| compound | space group | method | result |
|---|---|---|---|
| Y2RhSi3 | Fmmm | r2SCAN meta-GGA | C$_{44}$ 87.4 GPa; C$_{55}$ 55.8 GPa; C$_{66}$ 53.7 GPa |
| Ga$_{6}$NbHf | P4/mmm, tetragonal | r2SCAN meta-GGA | C$_{11}$ 239 GPa; C$_{12}$ 99.7 GPa; C$_{13}$ 52.2 GPa; C$_{33}$ 242 GPa; C$_{44}$ 90.2 GPa; C$_{66}$ 131 GPa |
| PdNi$_{3}$Y$_{2}$Ge$_{4}$ | P-4m2, tetragonal | r2SCAN meta-GGA | C$_{11}$ 209 GPa; C$_{12}$ 67.8 GPa; C$_{13}$ 110 GPa; C$_{33}$ 202 GPa; C$_{44}$ 66.3 GPa; C$_{66}$ 36.1 GPa |
| Ca3SiO | Pm-3m | r2SCAN meta-GGA | C$_{11}$ 143 GPa; C$_{12}$ 27.6 GPa; C$_{44}$ 55.2 GPa |
| CaPbF6 | Fm-3m | r2SCAN meta-GGA | C$_{11}$ 151 GPa; C$_{12}$ 9.6 GPa; C$_{44}$ 7.6 GPa |
| Au$_{4}$Ca$_{3}$P$_{2}$ | C2/m, monoclinic | r2SCAN meta-GGA | C$_{44}$ 31.6 GPa; C$_{55}$ 45.0 GPa; C$_{66}$ 29.6 GPa; C$_{15}$ -19.1 GPa; C$_{25}$ -28.2 GPa; C$_{35}$ -19.9 GPa |
| BiFeO3 | C2/c | r²SCAN+U | C$_{46}$ -6.9 GPa |
| AgGe$_{2}$O$_{6}$As | C2/c, monoclinic | r2SCAN meta-GGA | C$_{46}$ 2.9 GPa |